DFT results

At the a dielectric-dependent hybrid with spin–orbit coupling level, K0.5Na0.5NbO3/BaTiO3 on K0.5Na0.5NbO3(001) shows a ΔEv (K₀.₅Na₀.₅NbO₃ relative to BaTiO₃) of -0.288 eV, a calculated Eg(K₀.₅Na₀.₅NbO₃) of 3.07 eV and a calculated Eg(BaTiO₃) of 3.20 eV. According to a dielectric-dependent hybrid with spin–orbit coupling, the lanthanum scandate/SrₓPb₁₋ₓSnO₃ (x = 0.5) interface, strained to Sr₀.₅Pb₀.₅SnO₃ (001) has a ΔEv (LaScO₃ relative to Sr₀.₅Pb₀.₅SnO₃) of -0.432 eV, a calculated Eg(LaScO₃) of 6.162 eV and a calculated Eg(Sr₀.₅Pb₀.₅SnO₃) of 3.290 eV. According to a dielectric-dependent hybrid with spin–orbit coupling, the β-(AlₓIn₁₋ₓ)₂O₃ (x = 0.75)/β-Al₀.₇₅In₀.₅Ga₀.₇₅O₃ interface, strained to β-Al₀.₇₅In₀.₅Ga₀.₇₅O₃ (010) (remark: this method failed a lab check: barrier for holes) has a ΔEv (β-Al₁.₅In₀.₅O₃ relative to β-Al₀.₇₅In₀.₅Ga₀.₇₅O₃) of -0.241 eV. According to a dielectric-dependent hybrid with spin–orbit coupling, β-Al1.5Ga0.5O3/β-Al0.5Ga1.5O3 on β-Al0.5Ga1.5O3(010) (remark: this method failed a lab check: barrier for holes) has a ΔEv (β-Al₁.₅Ga₀.₅O₃ relative to β-Al₀.₅Ga₁.₅O₃) of -0.192 eV. According to a dielectric-dependent hybrid with spin–orbit coupling, the Ba₀.₅Pb₀.₅Zr₀.₂₅Ti₀.₇₅O₃/Sr₀.₅Ca₀.₅Sn₀.₇₅Ge₀.₂₅O₃ interface, strained to SrTiO₃ (001) has a ΔEv (Ba₀.₅Pb₀.₅Zr₀.₂₅Ti₀.₇₅O₃ relative to Sr₀.₅Ca₀.₅Sn₀.₇₅Ge₀.₂₅O₃) of 1.375 eV, a calculated Eg(Ba₀.₅Pb₀.₅Zr₀.₂₅Ti₀.₇₅O₃) of 2.550 eV and a calculated Eg(Sr₀.₅Ca₀.₅Sn₀.₇₅Ge₀.₂₅O₃) of 4.512 eV. At the HSE06 with spin–orbit coupling level, the ZnₓMg₁₋ₓSe (x = 0.4375)/In₀.₃₇₅Al₀.₁₈₇₅Ga₀.₄₃₇₅As interface, strained to InP (110) shows a ΔEv (Zn₀.₄₃₇₅Mg₀.₅₆₂₅Se relative to In₀.₃₇₅Al₀.₁₈₇₅Ga₀.₄₃₇₅As) of -1.416 eV, a calculated Eg(Zn₀.₄₃₇₅Mg₀.₅₆₂₅Se) of 2.787 eV and a calculated Eg(In₀.₃₇₅Al₀.₁₈₇₅Ga₀.₄₃₇₅As) of 0.883 eV. According to a dielectric-dependent hybrid with spin–orbit coupling, the β-AlGaO₃/β-Ga₂O₃ interface, strained to β-Ga₂O₃ (010) (remark: this method failed a lab check: barrier for holes) has a ΔEv (β-AlGaO₃ relative to β-Ga₂O₃) of -0.0169 eV. At the HSE06 with spin–orbit coupling level, the In₀.₄₃₇₅Al₀.₄₃₇₅Ga₀.₁₂₅P/gallium arsenide interface, strained to AlP₀.₇₅Sb₀.₂₅ (110) shows a ΔEv (In₀.₄₃₇₅Al₀.₄₃₇₅Ga₀.₁₂₅P relative to GaAs) of -0.731 eV, a calculated Eg(In₀.₄₃₇₅Al₀.₄₃₇₅Ga₀.₁₂₅P) of 2.179 eV and a calculated Eg(GaAs) of 1.324 eV. According to HSE06 with spin–orbit coupling, the ZnₓCd₁₋ₓS (x = 0.5)/germanium interface, strained to Ge (110) has a ΔEv (Zn₀.₅Cd₀.₅S relative to Ge) of -2.036 eV, a calculated Eg(Zn₀.₅Cd₀.₅S) of 2.544 eV and a calculated Eg(Ge) of 0.716 eV. At the a dielectric-dependent hybrid with spin–orbit coupling level, the β-Al₁.₂₅In₀.₂₅Ga₀.₅O₃/β-AlGaO₃ interface, strained to β-Al₁.₂₅In₀.₂₅Ga₀.₅O₃ (010) (remark: this method failed a lab check: barrier for holes) shows a ΔEv (β-Al₁.₂₅In₀.₂₅Ga₀.₅O₃ relative to β-AlGaO₃) of -0.117 eV. At the HSE06 with spin–orbit coupling level, the AlAs₁₋ₓSbₓ (x = 0.75)/zinc telluride interface, strained to GaSb (110) shows a ΔEv (AlAs₀.₂₅Sb₀.₇₅ relative to ZnTe) of 0.327 eV, a calculated Eg(AlAs₀.₂₅Sb₀.₇₅) of 1.46 eV and a calculated Eg(ZnTe) of 1.95 eV. At the a dielectric-dependent hybrid with spin–orbit coupling level, the Sr₀.₅Pb₀.₅Zr₀.₂₅Ti₀.₇₅O₃/lead zirconate interface, strained to SrSnO₃ (001) shows a ΔEv (Sr₀.₅Pb₀.₅Zr₀.₂₅Ti₀.₇₅O₃ relative to PbZrO₃) of 0.074 eV, a calculated Eg(Sr₀.₅Pb₀.₅Zr₀.₂₅Ti₀.₇₅O₃) of 2.683 eV and a calculated Eg(PbZrO₃) of 3.392 eV. At the HSE06 with spin–orbit coupling level, the InₓGa₁₋ₓN (x = 0.125)/AlₓGa₁₋ₓN (x = 0.5625) interface, strained to GaN (0001) (remark: this method failed a lab check: barrier for holes) shows a ΔEv (In₀.₁₂₅Ga₀.₈₇₅N relative to Al₀.₅₆₂₅Ga₀.₄₃₇₅N) of 0.458 eV. At the a dielectric-dependent hybrid with spin–orbit coupling level, the SrHfₓTi₁₋ₓO₃ (x = 0.5)/SrₓPb₁₋ₓTiO₃ (x = 0.5) interface, strained to SrHf₀.₅Ti₀.₅O₃ (001) shows a ΔEv (SrHf₀.₅Ti₀.₅O₃ relative to Sr₀.₅Pb₀.₅TiO₃) of -1.195 eV, a calculated Eg(SrHf₀.₅Ti₀.₅O₃) of 4.728 eV and a calculated Eg(Sr₀.₅Pb₀.₅TiO₃) of 2.622 eV. According to HSE06 with spin–orbit coupling, the HgₓZn₁₋ₓS (x = 0.1875)/InₓGa₁₋ₓP (x = 0.375) interface, strained to Hg₀.₁₈₇₅Zn₀.₈₁₂₅S (110) has a ΔEv (Hg₀.₁₈₇₅Zn₀.₈₁₂₅S relative to In₀.₃₇₅Ga₀.₆₂₅P) of -0.965 eV, a calculated Eg(Hg₀.₁₈₇₅Zn₀.₈₁₂₅S) of 2.549 eV and a calculated Eg(In₀.₃₇₅Ga₀.₆₂₅P) of 1.734 eV. At the HSE06 with spin–orbit coupling level, In0.0625Al0.6875Ga0.25N/Al0.0625Ga0.9375N on GaN(0001) (remark: this method failed a lab check: barrier for holes) shows a ΔEv (In₀.₀₆₂₅Al₀.₆₈₇₅Ga₀.₂₅N relative to Al₀.₀₆₂₅Ga₀.₉₃₇₅N) of -0.336 eV. At the a dielectric-dependent hybrid with spin–orbit coupling level, β-In0.25Ga1.75O3/β-AlIn0.5Ga0.5O3 on β-Ga2O3(010) (remark: this method failed a lab check: barrier for holes) shows a ΔEv (β-In₀.₂₅Ga₁.₇₅O₃ relative to β-AlIn₀.₅Ga₀.₅O₃) of 0.031 eV. According to a dielectric-dependent hybrid with spin–orbit coupling, the K₀.₅Na₀.₅Ta₀.₂₅Nb₀.₇₅O₃/K₀.₅Ag₀.₅Ta₀.₂₅Sb₀.₇₅O₃ interface, strained to K₀.₅Na₀.₅Ta₀.₂₅Nb₀.₇₅O₃ (001) has a ΔEv (K₀.₅Na₀.₅Ta₀.₂₅Nb₀.₇₅O₃ relative to K₀.₅Ag₀.₅Ta₀.₂₅Sb₀.₇₅O₃) of -0.129 eV, a calculated Eg(K₀.₅Na₀.₅Ta₀.₂₅Nb₀.₇₅O₃) of 3.202 eV and a calculated Eg(K₀.₅Ag₀.₅Ta₀.₂₅Sb₀.₇₅O₃) of 2.804 eV. At the a dielectric-dependent hybrid with spin–orbit coupling level, the β-Al₀.₂₅In₀.₂₅Ga₁.₅O₃/β-Al₀.₇₅In₀.₅Ga₀.₇₅O₃ interface, strained to β-Al₀.₂₅In₀.₂₅Ga₁.₅O₃ (001) (remark: this method failed a lab check: barrier for holes) shows a ΔEv (β-Al₀.₂₅In₀.₂₅Ga₁.₅O₃ relative to β-Al₀.₇₅In₀.₅Ga₀.₇₅O₃) of -0.0486 eV. According to a dielectric-dependent hybrid with spin–orbit coupling, the KTaₓNb₁₋ₓO₃ (x = 0.25)/lead hafnate interface, strained to PbHfO₃ (001) has a ΔEv (KTa₀.₂₅Nb₀.₇₅O₃ relative to PbHfO₃) of -0.425 eV, a calculated Eg(KTa₀.₂₅Nb₀.₇₅O₃) of 2.790 eV and a calculated Eg(PbHfO₃) of 3.484 eV. According to a dielectric-dependent hybrid with spin–orbit coupling, the BaₓPb₁₋ₓZrO₃ (x = 0.5)/barium zirconate interface, strained to Ba₀.₅Pb₀.₅ZrO₃ (001) has a ΔEv (Ba₀.₅Pb₀.₅ZrO₃ relative to BaZrO₃) of 0.706 eV, a calculated Eg(Ba₀.₅Pb₀.₅ZrO₃) of 4.388 eV and a calculated Eg(BaZrO₃) of 5.237 eV. According to a dielectric-dependent hybrid with spin–orbit coupling, the calcium zirconate/LaAlₓSc₁₋ₓO₃ (x = 0.25) interface, strained to BaTiO₃ (001) has a ΔEv (CaZrO₃ relative to LaAl₀.₂₅Sc₀.₇₅O₃) of -0.535 eV, a calculated Eg(CaZrO₃) of 6.174 eV and a calculated Eg(LaAl₀.₂₅Sc₀.₇₅O₃) of 6.280 eV. At the HSE06 with spin–orbit coupling level, the AlₓGa₁₋ₓAs (x = 0.8125)/Si₁₋ₓGeₓ (x = 0.90625) interface, strained to Ge (110) shows a ΔEv (Al₀.₈₁₂₅Ga₀.₁₈₇₅As relative to Si₀.₀₉₃₇₅Ge₀.₉₀₆₂₅) of -1.086 eV, a calculated Eg(Al₀.₈₁₂₅Ga₀.₁₈₇₅As) of 1.959 eV and a calculated Eg(Si₀.₀₉₃₇₅Ge₀.₉₀₆₂₅) of 0.749 eV. According to a dielectric-dependent hybrid with spin–orbit coupling, β-In0.5Ga1.5O3/β-Al0.5In0.5GaO3 on β-Al0.5In0.5GaO3(010) (remark: this method failed a lab check: barrier for holes) has a ΔEv (β-In₀.₅Ga₁.₅O₃ relative to β-Al₀.₅In₀.₅GaO₃) of -0.130 eV.